{"compound": "Pd₂AlSi", "space_group": "P2₁/c", "method": "PET-MAD-S 1.6 (machine-learned potential)", "cell volume V (Z = 4) [Å³]": 241.4}
{"compound": "C₁₈H₁₆N₄O₂S", "space_group": "P1", "method": "r2SCAN+rVV10", "cell volume V (41 atoms) [Å³]": 381.3, "volume per atom [Å³]": 9.300}
{"compound": "K₆Cr₂O₇", "space_group": "P2₁/c", "method": "PBE+U", "cell volume V [Å³]": 576.9, "number of atoms in the cell": 30, "volume per atom [Å³]": 19.23}
{"compound": "KP", "space_group": "P2₁2₁2₁", "method": "r2SCAN+rVV10", "cell volume V [Å³]": 434.1, "number of formula units Z": 8}